formula, space group, functional, highest zone-centre mode frequency (LO/TO splitting included) [cm^-1], long-wavelength LO phonon frequency ωLO [cm^-1], measured
rock-salt CaO, Fm-3m, r2SCAN+rVV10, 573, 573, zone-centre LO phonon = 577 cm⁻¹